Calculated properties

HfTiVSe₆ (space group No. 8)
functional: HSE06+D3(BJ)
remark: another spin order may be lower
total magnetization per formula unit: 1.55 μB

Li2FeO3 (space group C2/m)
functional: r²SCAN+U
total magnetization per formula unit: 0.00 μB

NbMoMn₃P₅ (space group No. 20)
functional: r²SCAN+rVV10
total magnetization per formula unit: 0.00 μB

CaCu2S2 (space group P42/m)
functional: DFT-r2SCAN
total magnetization per formula unit: 0.00 μB

CsZnP (space group No. 194)
functional: DFT-r2SCAN
total magnetization per formula unit: 0.00 μB

Cs₄FeS₂I₂ (space group No. 12)
functional: r²SCAN+rVV10
total magnetization per formula unit: 0.00 μB

Pd₆AsS (space group No. 5)
functional: DFT-HSE06
total magnetization per formula unit: 0.00 μB

TaFe3 (space group P4/mmm)
functional: DFT-r2SCAN
total magnetization per formula unit: 4.95 μB